Compound & Symmetry & Theory & Result \\
\hline
Sc6Zn5Ga & Cmmm & r2SCAN & resistivity times mean free path along worst axis 15.3 ×10⁻¹⁶ Ω m² \\
Ag$_{2}$Au$_{3}$Zn$_{3}$ & Immm & r2SCAN & resistivity times mean free path along worst axis 10.3 ×10⁻¹⁶ Ω m² \\
Ni$_{12}$PtGa$_{3}$ & P4/mmm & r2SCAN & resistivity times mean free path along worst axis 20.4 ×10⁻¹⁶ Ω m²; spin polarisation of current 48 % \\
Y$_{3}$Al$_{2}$Sn$_{4}$ & C2/m & r2SCAN & resistivity times mean free path along worst axis 33.4 ×10⁻¹⁶ Ω m² \\
ZrCoSi$_{3}$ & Cmmm & r2SCAN & resistivity times mean free path along worst axis 45.1 ×10⁻¹⁶ Ω m² \\
V$_{13}$Fe$_{3}$ & Amm2 & r2SCAN & resistivity times mean free path along worst axis 11.6 ×10⁻¹⁶ Ω m²; spin polarisation of current 35 % \\
Ba$_{2}$PtAs$_{3}$ & Fmmm & r²SCAN+rVV10 & resistivity times mean free path along worst axis 89.7 ×10⁻¹⁶ Ω m² \\
Rb$_{3}$Tl$_{2}$O$_{4}$ & C2/c & r2SCAN & resistivity times mean free path along worst axis 468 ×10⁻¹⁶ Ω m² \\
Au$_{7}$Zn$_{2}$Al & C2/c & r2SCAN & resistivity times mean free path along worst axis 14.5 ×10⁻¹⁶ Ω m² \\
La$_{2}$Pt$_{4}$ZnSb$_{3}$ & P$\bar{4}$m2 & r2SCAN & resistivity times mean free path along worst axis 29.7 ×10⁻¹⁶ Ω m² \\
Pt$_{3}$In$_{2}$Bi & Cmcm & r2SCAN & resistivity times mean free path along worst axis 18.4 ×10⁻¹⁶ Ω m² \\
BaCaRh2Si2 & P4mm & r²SCAN+rVV10 & resistivity times mean free path along worst axis 27.2 ×10⁻¹⁶ Ω m²; spin polarisation of current -13 % \\
TbPtGa & Pnma & r2SCAN & resistivity times mean free path along worst axis 22.8 ×10⁻¹⁶ Ω m² \\
Sc$_{4}$NiCu$_{2}$Zn & R$\bar{3}$m & r2SCAN & resistivity times mean free path along worst axis 12.5 ×10⁻¹⁶ Ω m² \\
CaLaP & I4/mmm & r²SCAN+rVV10 & resistivity times mean free path along worst axis 342 ×10⁻¹⁶ Ω m² \\
YZr$_{2}$Rh & P4mm & r2SCAN & resistivity times mean free path along worst axis 17.7 ×10⁻¹⁶ Ω m²; spin polarisation of current 11 % \\
Au2NiAl & P4/mmm & r2SCAN & resistivity times mean free path along worst axis 17.8 ×10⁻¹⁶ Ω m² \\
Pd$_{5}$Au$_{6}$ & Cmmm & r2SCAN & resistivity times mean free path along worst axis 13.7 ×10⁻¹⁶ Ω m² \\
Zr2Mn2Si2C & C2/m & r2SCAN & resistivity times mean free path along worst axis 32.9 ×10⁻¹⁶ Ω m² \\
Sr$_{6}$Mg$_{5}$In & Cmmm & r2SCAN & resistivity times mean free path along worst axis 21.7 ×10⁻¹⁶ Ω m² \\
Ca$_{5}$Zn$_{2}$Al & I4/mcm & r2SCAN & resistivity times mean free path along worst axis 32.4 ×10⁻¹⁶ Ω m²; spin polarisation of current 27 % \\
Ta$_{2}$Ni$_{3}$Rh$_{3}$ & Pmmm & r2SCAN & resistivity times mean free path along worst axis 28.2 ×10⁻¹⁶ Ω m² \\
Ti$_{3}$BiN & Cmcm & r2SCAN & resistivity times mean free path along worst axis 27.8 ×10⁻¹⁶ Ω m² \\
YPd$_{5}$P$_{2}$ & Immm & r2SCAN & resistivity times mean free path along worst axis 20.5 ×10⁻¹⁶ Ω m² \\
Ti2Fe5AlB2 & P4/mbm & r2SCAN & resistivity times mean free path along worst axis 42.1 ×10⁻¹⁶ Ω m²; spin polarisation of current 38 % \\
Mn3Fe & I4/mmm & r2SCAN & resistivity times mean free path along worst axis 22.0 ×10⁻¹⁶ Ω m²; spin polarisation of current 8 % \\
ordered Ag$_{3}$In$_{0.25}$Al$_{0.75}$ & P4/mmm & r2SCAN & resistivity times mean free path along worst axis 10.4 ×10⁻¹⁶ Ω m² \\
YIn$_{2}$Bi & P4/mmm & r²SCAN+rVV10 & resistivity times mean free path along worst axis 12.5 ×10⁻¹⁶ Ω m² \\
Mn$_{2}$Co$_{4}$Sn$_{2}$C & I4/mmm & r2SCAN & resistivity times mean free path along worst axis 23.9 ×10⁻¹⁶ Ω m² \\
Mg$_{3}$Zn$_{2}$In & P4/mmm & r2SCAN & resistivity times mean free path along worst axis 9.43 ×10⁻¹⁶ Ω m² \\
Ti$_{5}$GaAl$_{2}$ & I4/mmm & r2SCAN & resistivity times mean free path along worst axis 24.6 ×10⁻¹⁶ Ω m² \\
V$_{3}$P & I$\bar{4}$ & r2SCAN & resistivity times mean free path along worst axis 27.0 ×10⁻¹⁶ Ω m² \\